LaRu3Ga2 [P6/mmm] by r2SCAN => quadrupole coupling size (Ru) 75.3 MHz, highest NQR line (Ru) 22.6 MHz, field gradient Vzz (Ga) -10.6 ×10²¹ V/m², field gradient's asymmetry (Ga) 0.00, quadrupole coupling size (Ga) 43.9 MHz, highest NQR line (Ga) 22.0 MHz
Ti2Ni9Ga [P4/mmm] by r2SCAN => interband ε2 (0.5 eV) 32, interband ε2 (0.75 eV) 32, interband ε2 (1 eV) 43, interband ε2 (1.25 eV) 56, interband ε2 (1.5 eV) 62, interband ε2 (2 eV) 36
CaNiIn2 [Cmcm] by r2SCAN => resistivity times mean free path along worst axis 21.2 ×10⁻¹⁶ Ω m²
SnRh3Mg3 [R-3m] by r2SCAN => interband ε2 (3 eV) 7.6, interband ε2 (5 eV) 6.7